Calculated properties

With DFT (r2SCAN), we obtain for zinc-blende HgS a cell volume (Z = 4) of 208.3 Å³.
With PBE+D3(BJ), we obtain for MgSn5O6 (magnesium tin oxide) (Pm, no. 6) a cell volume (Z = 1) of 216.3 Å³ and a volume per atom of 18.03 Å³.
With DFT (r2SCAN), we obtain for CeInOS2 (P4/nmm, no. 129) a cell volume (10 atoms) of 199.4 Å³.
Calculations on PbCdS2 (lead cadmium sulfide) (P4/mmm, no. 123) with DFT (LDA) yield a cell volume of 88.11 Å³, a number of formula units Z of 1 and a volume per atom of 22.03 Å³.
With DFT (LDA), we obtain for Sn4CdSTe4 (R3m, no. 160) a cell volume (hexagonal axes, Z = 3) of 842.2 Å³.
With rVV10, we obtain for C10H6F6N2O2 (P-1, no. 2) a cell volume of 256.8 Å³ and a number of atoms in the cell of 26.
With DFT (r2SCAN), we obtain for BaSrAgGe3 (barium strontium silver germanide) (Fmmm, no. 69) a cell volume (48 atoms) of 1286 Å³.
With DFT (r2SCAN), we obtain for RbKLaTaO5 (P4/nmm) a cell volume (18 atoms) of 314.1 Å³.
Calculations on YFe6Al6 (Immm) with DFT-PBE yield a cell volume (Z = 2) of 366.1 Å³ and a volume per atom of 14.08 Å³.
With DFT (r2SCAN), we obtain for RaGe (radium germanide) (Cmcm, no. 63) a cell volume (8 atoms) of 286.9 Å³ and a volume per atom of 35.86 Å³.
With DFT (LDA), we obtain for ordered K0.5Na1.5Ga3 (I4mm, no. 107) a cell volume (20 atoms) of 457.5 Å³ and a volume per atom of 22.87 Å³.
Calculations on WMoGeSi3 (Cm, no. 8) with PET-OMat-S (machine-learned potential) yield a cell volume of 168.5 Å³, a number of atoms in the cell of 12 and a volume per atom of 14.04 Å³.